First-principles data

| Crystal | Space group | Theory | Result |
|---|---|---|---|
| Zr2Ag2In3Sn | Fmmm | SevenNet-0 (machine-learned potential) | cell volume V (Z = 4) 690.3 Å³ |
| β-AlCo | - | PET-OMat-S (machine-learned potential) | unit cell volume (2 atoms) 23.18 Å³ |
| CeAg2In | Fm-3m | PET-OMat-S (machine-learned potential) | conventional cell volume 362.4 Å³; number of atoms in the cell 16 |
| hexagonal Au5Ag6Pd4K3 | P6/mmm, #191 | r2SCAN | unit-cell volume 374.2 Å³; number of atoms in the cell 18 |
| olivine-type Fe2SiSe4 | - | r2SCAN+rVV10 | unit-cell volume (Z = 4) 586.0 Å³ |
| cubic BiRbCs2F6 | Fm-3m, #225 | LDA | unit cell volume (Z = 4) 871.5 Å³ |
| monoclinic Zn3Cd2MgO6 | Cm, #8 | SevenNet-l3i5 (machine-learned potential) | cell volume (Z = 2) 332.1 Å³ |
| tetragonal InCuO2 | P4mm, #99 | PBE | volume of the unit cell 52.61 Å³; number of atoms in the cell 4 |